{"compound": "orthorhombic IrNi5 intermetallic", "space_group": "Cmmm", "system": "at the lattice parameters of CoNi5", "method": "PBEsol+DMFT", "γ [mJ/(mol K²)]": 33.552}
{"compound": "Sc3IBr7", "space_group": "Cm", "method": "r2SCAN+rVV10", "ΔE_hull [meV per atom]": 18, "cohesive energy [eV/atom]": 4.05, "electronic DOS g(EF) [per eV per atom]": 0.40, "γ_bare [mJ/(mol K²)]": 10.3, "ρ [g/cm^3]": 4.12, "formation energy with SOC [eV/atom]": -1.820}
{"compound": "rhombohedral La2ON", "space_group": "R-3m", "method": "r2SCAN, harmonic, at constant volume", "Cv (r2SCAN, harmonic, T = 298 K) [J/(mol K)]": 90.8}
{"compound": "KSb2", "space_group": "C2/m", "method": "r2SCAN+rVV10", "S_vib at 50 K [J/(mol K)]": 27.9, "S_vib at 100 K [J/(mol K)]": 64.5, "S_vib at 200 K [J/(mol K)]": 111.3, "S_vib at 298 K [J/(mol K)]": 140.4, "S_vib at 600 K [J/(mol K)]": 192.0, "S_vib at 1000 K [J/(mol K)]": 230.1}